Computed values

- monoclinic BiGa2Al(BO3)4 in C2, No. 5, at 300 K: r2SCAN meta-GGA cubic forces at classical thermal displacements percent of harmonic 12, four phonon percent of heat carrying phonons scattering 5, tunnelling percent of conductivity 7
- monoclinic CoNbO4 in C2/m, No. 12, at 300 K: r2SCAN+U cubic forces at classical thermal displacements percent of harmonic 13, four phonon percent of heat carrying phonons scattering 3, tunnelling percent of conductivity 1
- monoclinic Ca2LaSbO6 in Pc, No. 7, no spin: r2SCAN meta-GGA volume 13.7 Å³ per atom
- tetragonal La2TaRh3Ge4 in P-4m2, No. 115: r2SCAN meta-GGA width of hyperbolic range 0.00 eV, mean interband ε2 from 800 to 2500 nm 30
- monoclinic AgCdGaTe3 in Cm, No. 8: r2SCAN+rVV10 nearest neighbours (Ga–Te) 2.57 Å, nearest neighbours (Ag–Te) 2.75 Å, nearest neighbours (Cd–Te) 2.80 Å
- HgGeBi2 in I-42d, +1.6% uniaxial strain along [110]: DFT (PBEsol) density of states within about 0.2 eV of the Fermi level 0.190 states/eV per atom, energy relative to the unstrained cell 1.055 meV/atom, uniaxial stress, positive in tension 0.582 GPa
- Ru2Rh3 in P-3m1: r2SCAN meta-GGA magnetic moment 0.00 μB per atom
- rhombohedral HgIrF6 in R-3, No. 148: r2SCAN meta-GGA magnetic moment 0.00 μB per atom
- rhombohedral Cr3Fe2Si2 in R3m, No. 160: r2SCAN meta-GGA elastic constant (C11) 336 GPa, elastic constant (C12) 95.3 GPa, elastic constant (C13) 54.3 GPa, elastic constant (C33) 365 GPa, elastic constant (C44) 118 GPa, elastic constant (C14) 18.2 GPa
- orthorhombic HfTiCuAl5 in Pmm2, No. 25: r2SCAN meta-GGA formation energy -0.44 eV per atom
- hexagonal TaCoOs in P63/mmc, No. 194: r2SCAN meta-GGA calculated band gap 0.00 eV
- orthorhombic W2Mo3Si3 in Ibam, No. 72: r2SCAN meta-GGA shear modulus 135 GPa, Young's modulus 347 GPa, Poisson ratio 0.29, density 10.8 g/cm³, hydrostatic bulk modulus 269 GPa, universal anisotropy index 0.08
- BaCuPaS4 in P21/m: r2SCAN meta-GGA energy above hull 0.0 meV/atom, cohesive energy 5.16 eV/atom, density 5.72 g/cm³, formation energy with spin-orbit coupling -1.719 eV/atom
- tetragonal MgGa2SiAs4 in I-42m, No. 121, vanadium substituting for Mg: r2SCAN with HSE06 band edges (remark: further charges may be stable) zero phonon line (hole capture at charge 0) 0.88 eV, relaxation energy (hole capture at charge 0) 0.21 eV, mean phonon energy (hole capture at charge 0) 22 meV, lower bound on the Huang Rhys factor (hole capture at charge 0) 9.5, classical barrier to nonradiative capture (hole capture at charge 0) 0.54 eV, emission peak if radiative (hole capture at charge 0) 0.67 eV
- CuGaAl4Se8 in P-42m, (001) surface, ending in half a plane of Cu over 2 Se, from the bulk band edges: r2SCAN meta-GGA surface electron affinity 3.98 eV
- monoclinic Bi2O2(SO4) in C2/c, No. 15: HSE06 hybrid DFT calculated least direct gap 4.34 eV, calculated band gap with spin-orbit coupling 3.40 eV, calculated least direct gap with spin-orbit coupling 3.90 eV
- tetragonal Nb5Mo in P4/mmm, No. 123: r2SCAN meta-GGA formation energy -0.04 eV per atom
- tetragonal Zn2OS in I-42d, No. 122, S vacancy defect (Vac_S), in the growth that favours it most: r2SCAN with HSE06 band edges (remark: further charges may be stable) formation energy with Fermi level in mid gap 0.46 eV
- monoclinic KCuBr3 in P21/c, No. 14: r2SCAN+U+rVV10 energy above hull 0.0 meV/atom, density 4.18 g/cm³
- rhombohedral Sc2Te2Se in R-3m, No. 166: r2SCAN+rVV10 magnetic moment 0.00 μB per atom
- CAsOF7 in P21/m: rev-vdW-DF2 density 2.79 g/cm³, energy above competing phases 27 meV/atom
- monoclinic LiHgNpO5 in C2/c, No. 15: r2SCAN meta-GGA bulk modulus 54 GPa
- rhombohedral Bi2Te3 in R3m, No. 160, holes: HSE06 with spin–orbit coupling Seebeck coefficient at 300 K (doping 1e+18 per cm³) 459 μV/K, Seebeck coefficient at 300 K (doping 1e+19 per cm³) 335 μV/K, Seebeck coefficient at 300 K (doping 1e+20 per cm³) 150 μV/K, Seebeck coefficient at 300 K (doping 1e+21 per cm³) 66 μV/K
- TaTe2(20-1)/tetragonal ZrO2(101) interface: r2SCAN+rVV10 shortest distance across 3.20 Å, interface dipole -0.49 eV